First-principles data

According to r2SCAN meta-GGA, Ni<sub>8</sub>Ga (I4/mmm) has a unit cell volume (18 atoms) of 193.6 Å³ and a volume per atom of 10.75 Å³.
According to r²SCAN+U, Mn3WO6 (R-3) has a unit cell volume (hexagonal axes) of 717.0 Å³ and a number of atoms in the cell of 60.
According to GGA-PBEsol, barium calcium tungstate (I4/m) has a unit cell volume of 292.1 Å³ and a number of formula units Z of 2.
At the revPBE+D3 level, tantalum nickel sulfide (Cmcm) shows a unit cell volume (32 atoms) of 582.4 Å³.
At the GGA-PBE level, LaCrSe<sub>3</sub> (Pnma) shows a unit cell volume of 452.8 Å³, a number of atoms in the cell of 20 and a volume per atom of 22.64 Å³.
At the PBE+U level, Mn<sub>3</sub>VGeO<sub>7</sub> (P6<sub>3</sub>) shows a unit cell volume (24 atoms) of 294.5 Å³.
At the GGA-PBE level, BaSrZrTiO<sub>6</sub> (Pmmm) shows a unit cell volume of 137.2 Å³, a number of formula units Z of 1 and a volume per atom of 13.72 Å³.
At the r2SCAN meta-GGA level, CsCl-type titanium aluminide shows a unit cell volume (2 atoms) of 31.90 Å³ and a volume per atom of 15.95 Å³.
According to r2SCAN meta-GGA, YLuNi<sub>2</sub>In<sub>4</sub> (Amm2) has a unit cell volume (16 atoms) of 323.4 Å³ and a volume per atom of 20.21 Å³.
According to PET-OMat-S+D3(BJ) (machine-learned potential), Sr<sub>2</sub>SCl<sub>2</sub> (C2/m) has a unit cell volume (10 atoms) of 293.3 Å³.
At the r2SCAN meta-GGA level, Ru<sub>2</sub>GeSi (Fm-3m) shows a unit cell volume of 208.0 Å³ and a number of formula units Z of 4.
According to r2SCAN meta-GGA, MgTi3ON3 (P4/mmm) has a unit cell volume of 76.16 Å³ and a number of formula units Z of 1.